First-principles data

Q: What does r²SCAN give for ordered Mg₀.₁₂₅Zn₀.₈₇₅Se (space group #216)?
A: The total (electronic + ionic) dielectric constant is 9.

Task: estimate the r²SCAN result for KSbB₂O₆ (space group #9).
Answer: total (electronic + ionic) dielectric constant 7

Task: estimate the r²SCAN result for cesium rubidium rhodium fluoride (Cs₂RbRhF₆) (space group #148) (+1.5% shear deformation between [112̄0] and [0001]) (remark: doubtful: this method may have relaxed the cell to another structure than the given one).
Answer: total (electronic + ionic) dielectric constant 7

Q: What does r²SCAN give for cesium calcium tantalum oxide (CsCa₂TaO₅) (space group #71) (at the lattice parameters of RbCa₂TaO₅)?
A: The total (electronic + ionic) dielectric constant is 20.

Task: estimate the r2SCAN+U and HSE06 result for strontium lanthanum iron oxide (SrLa₂Fe₂O₇) (space group #107).
Answer: total (electronic + ionic) dielectric constant 72

Task: estimate the r2SCAN and HSE06 result for manganese(II) dicyanamide (space group #136).
Answer: total (electronic + ionic) dielectric constant 4

Task: estimate the r²SCAN result for CaHfO3 (space group R-3).
Answer: total (electronic + ionic) dielectric constant 13

Task: estimate the r2SCAN, with HSE06's ε∞ result for manganese indium aluminum sulfide (MnInAlS₄) (space group #82).
Answer: total (electronic + ionic) dielectric constant 8

Q: What does r2SCAN and r2SCAN+rVV10 give for C14H20Cl2N2Na2O7S2 (space group C2)?
A: The total (electronic + ionic) dielectric constant is 4.

Q: What does r²SCAN give for AlPOTe2Se (space group P1) (remark: doubtful)?
A: The total (electronic + ionic) dielectric constant is 9.

Q: What does r²SCAN give for ordered CuIn₀.₅Al₀.₅S₂ (space group #82)?
A: The total (electronic + ionic) dielectric constant is 9.

Q: What does HSE06+D3 give for PtS2 (space group P-3m1)?
A: The total (electronic + ionic) dielectric constant is 18.